Calculated properties

With PET-OMat-S+D3(BJ) (machine-learned potential), we obtain for As2TeSeCl2 [P-1] a conventional cell volume of 307.4 Å³, a number of atoms in the cell of 12 and a volume per atom of 25.61 Å³.
Calculations on CsFe2Cl6 [C2] with r2SCAN+U+rVV10 yield a cell volume V of 1165 Å³, a number of atoms in the cell of 36 and a volume per atom of 32.37 Å³.
With PBEsol, we obtain for WIn2SbO8 [Cmmm] a unit-cell volume (24 atoms) of 298.4 Å³.
With r²SCAN, we obtain for Hf5C4As [Immm] a volume of the conventional unit cell of 278.5 Å³ and a number of formula units Z of 2.
With Stillinger-Weber (force field), we obtain for Cd7S2Se3Te2 [R3m] a unit cell volume (hexagonal axes) of 1196 Å³ and a number of atoms in the cell of 42.
Calculations on PdAuAg2Sn6 [P2] with PBEsol yield a cell volume (Z = 1) of 226.4 Å³ and a volume per atom of 22.64 Å³.
With LDA, we obtain for MgCdSe2 [C2/m] a cell volume V of 338.4 Å³ and a number of formula units Z of 4.
Calculations on Cu2ZnTi2Ta2O12 [P1] with r2SCAN+U yield a cell volume V (19 atoms) of 210.1 Å³.
Calculations on Ba2V2Se2OF2 [I4/mmm] with LDA (remark: not the ground state; doubtful: it relaxed to a cell whose proportions differ from the given one's by over 8%) yield a conventional cell volume of 306.2 Å³, a number of atoms in the cell of 18 and a volume per atom of 17.01 Å³.
With r²SCAN, we obtain for CaMn2Te3 [P-3m1] (remark: not the ground state) a conventional cell volume of 165.0 Å³ and a number of formula units Z of 1.
With SevenNet-l3i5 (machine-learned potential), we obtain for hcp Pd a cell volume (2 atoms) of 31.01 Å³.
With r²SCAN, we obtain for RbCaBr3 [Pm-3m] a volume of the unit cell (5 atoms) of 182.9 Å³.
With PET-OMat-S (machine-learned potential), we obtain for LiCo3C [Pm-3m] a unit cell volume of 51.37 Å³ and a number of atoms in the cell of 5.
Calculations on MnCoPd3Ni3 [P-4m2] with PBEsol yield a unit cell volume (Z = 1) of 99.41 Å³.
Calculations on AlB2N2P [P3m1] with HSE06 yield a cell volume (Z = 2) of 112.5 Å³.
Calculations on NiHg [Pm-3m] with PBE yield a volume of the unit cell of 31.22 Å³ and a number of formula units Z of 1.
Calculations on InCu4Sn [F-43m] with vdW-DF-cx yield a unit cell volume of 360.9 Å³, a number of atoms in the cell of 24 and a volume per atom of 15.04 Å³.
With vdW-DF2, we obtain for BaHgSe2 [Pmc21] a unit cell volume (16 atoms) of 559.8 Å³.
With r²SCAN, we obtain for Th2SbN2 [I4/mmm] a cell volume of 228.1 Å³ and a number of formula units Z of 2.
With PET-MAD-S 1.6 (machine-learned potential), we obtain for BaCaIr2N2 [P-4m2] a unit cell volume (6 atoms) of 113.3 Å³.
With r²SCAN, we obtain for Ag3CuF8 [R-3m] a volume of the conventional unit cell (hexagonal axes, Z = 3) of 453.0 Å³ and a volume per atom of 12.58 Å³.
With r2SCAN+rVV10, we obtain for Be4TeSe3 [Pmm2] a conventional cell volume of 146.6 Å³, a number of atoms in the cell of 8 and a volume per atom of 18.33 Å³.
Calculations on purple plague (AuAl2) [Fm-3m] with r²SCAN yield a cell volume V of 217.1 Å³ and a number of atoms in the cell of 12.
Calculations on In2SeS [P-6m2] with LDA yield a cell volume of 211.5 Å³ and a number of formula units Z of 2.
Calculations on Mg4AuTl [I422] with HSE06 yield a unit-cell volume of 270.1 Å³ and a number of formula units Z of 2.
With PBEsol, we obtain for Ti4VPd3 [P4/mmm] a unit-cell volume (Z = 1) of 119.8 Å³.
With PBEsol, we obtain for Nb3Ag2 [Fmmm] a cell volume of 344.2 Å³, a number of atoms in the cell of 20 and a volume per atom of 17.21 Å³.
With PBE, we obtain for Sr2HfRuO6 [P4/mmm] a unit cell volume (10 atoms) of 133.6 Å³.
With r²SCAN, we obtain for Mg4Ag3Ga2 [C2/m] a cell volume V of 324.9 Å³, a number of formula units Z of 2 and a volume per atom of 18.05 Å³.
Calculations on Na2MnSnBr6 [R3] with HISS yield a volume of the conventional unit cell (hexagonal axes, Z = 3) of 904.7 Å³.
With PET-OMATPES (a learned potential that was trained on r2SCAN), at its own relaxed structure and not DFT's, we obtain for MnNi [P4/mmm] (remark: in space group Pm-3m) a unit-cell volume of 24.80 Å³ and a number of formula units Z of 1.
With PET-OMat-S+D3(BJ) (machine-learned potential), we obtain for Sb4STe5 [Pm] a unit cell volume of 305.3 Å³, a number of atoms in the cell of 10 and a volume per atom of 30.53 Å³.